DFT results

r²SCAN predicts that monoclinic Cr-Fe-Pd compound Cr2Fe5Pd3 (P2/m) has an average DOS within approximately ±0.2 eV of the Fermi level of 0.823 states/eV per atom, a spin polarisation of the electronic states near the Fermi level of -4.70 % and a largest local spin magnetic moment μ_spin of 3.140 Bohr magnetons. PBEsol gives Heusler Ni2MnSb (Fm-3m) an average DOS within approximately ±0.2 eV of the Fermi level of 0.554 states/eV per atom, an average Fermi velocity of 4.504 10⁵ m/s, a spin polarisation of the electronic states near the Fermi level of -12.07 % and a largest local spin magnetic moment μ_spin of 3.472 Bohr magnetons. r²SCAN+D3(BJ) gives AuSnBi (R-3m) an average DOS within approximately ±0.2 eV of the Fermi level of 0.440 states/eV per atom. MS-PBEl gives monoclinic SnGe2S4Te2 (Cm) (constrained to the Ti2SnS4Te2 lattice) an average DOS within approximately ±0.2 eV of the Fermi level of 0.246 states/eV per atom.